Compound & Symmetry & Theory & Remark & Net moment [μB/formula unit] \\
\hline
Hf1 Te6 V1 Zr1 & R3 & MGGAC & another spin order may be lower & 1.67 \\
Hf1 Ni1 O3 & R-3 & r²SCAN+U & - & 0.00 \\